formula & symmetry & case & theory & remark & binding energy (positive if they attract) (Ta_Hf(+1) + v_Hf(0) → Ta_Hf–v_Hf(+1)) [eV] \\
\hline
ordered Hf₀.₅Zr₀.₅O₂ & Pc & pair made of substitutional Ta on the Hf site and the Hf vacancy, chemically ordered alloy & hybrid DFT (HSE06) & the host may rearrange around Ta_Hf–v_Hf(+1); v_Hf(0) can rearrange into a lower defect; the host may rearrange around v_Hf(0); v_Hf can rearrange into a lower defect & 0.33 \\